DFT results

YCu₅Al (space group Pnma); DFT-r2SCAN; energy above hull: 7 meV/atom; cohesive energy: 4.16 eV/atom; states at Fermi level: 0.46 per eV per atom; unenhanced Sommerfeld coefficient: 7.63 mJ/(mol K²); density: 7.17 g/cm³
Sc4PdZn3 (space group P4/mmm); a learned potential, harmonic, on a structure that the potential relaxed and DFT didn't; ratio of the lowest phonon gap's upper edge to its lower (1 if there is no gap) by a learned potential: 1; zero-point energy by a learned potential: 28.7 meV per atom; vibrational entropy at 298 K by a learned potential: 281.6 J/(mol K)
TaSi₂ (space group I4/mmm); DFT-r2SCAN; electron phonon coupling lambda: 0.31; three lowest branches share of lambda: 38 %; superconducting temperature: 0.00 K; superconducting temperature anisotropic: 0.00 K; Sommerfeld coefficient with phonon enhancement: 2.4 mJ/(K² mol of formula units); states of both spins at Fermi level: 0.26 per eV per atom [expt.: TaSi2 (P6222): superconducting temperature 0.353 K, Sommerfeld coefficient 3.21 mJ/(mol K²) (low-temperature specific heat)]
a-Te₅₃Ge₄₇; r2SCAN+rVV10 (remark: a learned potential made the glass); vibrational entropy at 300 K: 5.51 k_B per atom; zero-point energy: 20.7 meV/atom
NiRh₂Pt₆ (space group C2/m); DFT-r2SCAN; energy above hull: 24 meV/atom; cohesive energy: 5.55 eV/atom; states at Fermi level: 1.08 per eV per atom; unenhanced Sommerfeld coefficient: 22.95 mJ/(mol K²); density: 18.04 g/cm³; formation energy with spin-orbit coupling: -0.033 eV/atom
Cs2CoSiO4 (space group Cmc21); r2SCAN+U; isochoric heat capacity (50 K): 56.0 J/(mol K); isochoric heat capacity (100 K): 92.0 J/(mol K); isochoric heat capacity (200 K): 132.0 J/(mol K); isochoric heat capacity (298 K): 155.2 J/(mol K); isochoric heat capacity (600 K): 184.0 J/(mol K); isochoric heat capacity (1000 K): 193.6 J/(mol K)
LaNiO2 (space group P4/mmm); r2SCAN+U; vibrational entropy (50 K): 8.4 J/(mol K); vibrational entropy (100 K): 30.8 J/(mol K); vibrational entropy (200 K): 73.2 J/(mol K); vibrational entropy (298 K): 105.6 J/(mol K); vibrational entropy (600 K): 170.0 J/(mol K); vibrational entropy (1000 K): 219.6 J/(mol K)
MgBeO₂ (space group Pna2₁); DFT-r2SCAN; vibrational entropy (50 K): 1.2 J/(mol K); vibrational entropy (100 K): 6.4 J/(mol K); vibrational entropy (200 K): 24.4 J/(mol K); vibrational entropy (298 K): 45.2 J/(mol K); vibrational entropy (600 K): 98.8 J/(mol K); vibrational entropy (1000 K): 145.6 J/(mol K)
TiNi₂Si₃ (space group I4/mmm); DFT-r2SCAN; energy above hull: 82 meV/atom; cohesive energy: 5.20 eV/atom; states at Fermi level: 0.40 per eV per atom; unenhanced Sommerfeld coefficient: 5.64 mJ/(mol K²); density: 5.20 g/cm³
Ca₃P₃N₇ (space group P2/c); DFT-r2SCAN; isochoric heat capacity (50 K): 30 J/(mol K); isochoric heat capacity (100 K): 83 J/(mol K); isochoric heat capacity (200 K): 160 J/(mol K); isochoric heat capacity (298 K): 209 J/(mol K); isochoric heat capacity (600 K): 280 J/(mol K); isochoric heat capacity (1000 K): 306 J/(mol K)
Nb₃Bi (space group Pm3̄n); DFT-r2SCAN; mean linear thermal expansion coefficient at 300 K: 7.633 10⁻⁶/K; mean Grüneisen parameter at 300 K: 1.856; heat capacity at constant pressure at 300 K: 97.36 J/(mol K); entropy at 298.15 K: 136.52 J/(mol K)
RhNi₄ (space group I4/mmm); PBEsol+DMFT; electronic heat capacity coefficient γ: 59.05 mJ/(mol K²)